Simulation summary

compound  symmetry  functional  remark  result
GaBiO3  R3c, no. 161  DFT (r2SCAN)  signs depend on the cell's orientation  Pockels coefficient (r51) 9.62 pm/V; Pockels coefficient (r33) 9.23 pm/V; Pockels coefficient (r13) 9.05 pm/V; Pockels coefficient (r22) 3.39 pm/V
C2H6KN4O4P  Fdd2, no. 43  r2SCAN and r2SCAN+rVV10  signs depend on the cell's orientation  Pockels coefficient (r42) 1.51 pm/V; Pockels coefficient (r13) -1.43 pm/V; Pockels coefficient (r51) -1.26 pm/V; Pockels coefficient (r23) 0.68 pm/V; Pockels coefficient (r33) -0.07 pm/V
MgSrSF2  P4mm, no. 99  DFT (r2SCAN)  signs depend on the cell's orientation  Pockels coefficient (r13) 1.43 pm/V; Pockels coefficient (r51) 0.98 pm/V; Pockels coefficient (r33) -0.63 pm/V
Ga4GeS7  Pc  DFT (r2SCAN)  signs depend on the cell's orientation  Pockels coefficient (r21) 0.08 pm/V; Pockels coefficient (r53) 0.07 pm/V; Pockels coefficient (r11) -0.01 pm/V; Pockels coefficient (r62) 0.00 pm/V
Nb2Si2O12S  Cc, no. 9  DFT (r2SCAN)  signs depend on the cell's orientation  Pockels coefficient (r11) 1.62 pm/V; Pockels coefficient (r23) 1.53 pm/V; Pockels coefficient (r42) 1.20 pm/V; Pockels coefficient (r33) 1.01 pm/V; Pockels coefficient (r13) -0.82 pm/V; Pockels coefficient (r31) 0.65 pm/V
AlCuTe2  I-42d, no. 122  r2SCAN and r2SCAN+rVV10  signs depend on the cell's orientation  Pockels coefficient (r41) -2.19 pm/V; Pockels coefficient (r63) -2.08 pm/V
MgAu2S4O16  Fdd2, no. 43  DFT (r2SCAN)  signs depend on the cell's orientation  Pockels coefficient (r13) -1.14 pm/V; Pockels coefficient (r33) -0.92 pm/V; Pockels coefficient (r51) -0.33 pm/V; Pockels coefficient (r23) -0.28 pm/V; Pockels coefficient (r42) 0.26 pm/V
GaPO2S2  C2, no. 5  DFT (r2SCAN)  signs depend on the cell's orientation  Pockels coefficient (r61) -2.67 pm/V; Pockels coefficient (r32) 2.19 pm/V; Pockels coefficient (r41) 1.84 pm/V; Pockels coefficient (r43) 1.37 pm/V; Pockels coefficient (r12) -1.29 pm/V; Pockels coefficient (r22) -0.79 pm/V